Calculated properties

RbAg₂AsSe₄ [I222, No. 23] by r²SCAN+rVV10 → energy above the convex hull 21 meV per atom, atomisation energy per atom 3.03 eV atom⁻¹, density ρ 5.25 g/cc
BaCaLaSbO₆ [P1̄, No. 2] by r2SCAN → energy above the convex hull 75 meV per atom, atomisation energy per atom 5.58 eV atom⁻¹, density ρ 5.82 g/cc, spin-orbit-corrected formation energy per atom -2.812 eV atom⁻¹
Li₅CeTe₄ [Immm, No. 71] by r²SCAN+rVV10 → energy above the convex hull 49 meV per atom, atomisation energy per atom 3.52 eV atom⁻¹, density ρ 4.16 g/cc, spin-orbit-corrected formation energy per atom -1.262 eV atom⁻¹
Na₅AuO₂Se [P4/mmm, No. 123] by r2SCAN → energy above the convex hull 0.0 meV per atom, atomisation energy per atom 3.13 eV atom⁻¹, density ρ 3.92 g/cc, spin-orbit-corrected formation energy per atom -1.235 eV atom⁻¹
Y₂CoRhO₆ [P2₁/c, No. 14] by r²SCAN+U → energy above the convex hull 24 meV per atom, density ρ 6.67 g/cc
Ac₂MoSbO₈ [P1̄, No. 2] by r²SCAN+U → energy above the convex hull 79 meV per atom, density ρ 6.88 g/cc, spin-orbit-corrected formation energy per atom -2.695 eV atom⁻¹
VP₄ [C2/c, No. 15] by r2SCAN → energy above the convex hull 0.0 meV per atom, atomisation energy per atom 4.09 eV atom⁻¹, density ρ 3.51 g/cc
K₃Dy₂TmO₆ [C2/m, No. 12] by r2SCAN (remark: 4f levels left out) → energy above the convex hull 1 meV per atom, density ρ 6.21 g/cc
GaAlSe₂ [I4/mcm, No. 140] by r2SCAN → energy above the convex hull 127 meV per atom, atomisation energy per atom 3.55 eV atom⁻¹, density ρ 4.43 g/cc
Ta9VO25 [I-4] by r2SCAN → energy above the convex hull 0.0 meV per atom, atomisation energy per atom 7.26 eV atom⁻¹, density ρ 7.29 g/cc, spin-orbit-corrected formation energy per atom -3.046 eV atom⁻¹
Fe₃F₈·2H₂O [P1̄, No. 2] by r²SCAN+U → energy above the convex hull 0.0 meV per atom, density ρ 3.19 g/cc
Cs₂AgTaSe₄ [Fddd, No. 70] by r²SCAN+rVV10 → energy above the convex hull 0.0 meV per atom, atomisation energy per atom 4.11 eV atom⁻¹, density ρ 5.23 g/cc, spin-orbit-corrected formation energy per atom -1.126 eV atom⁻¹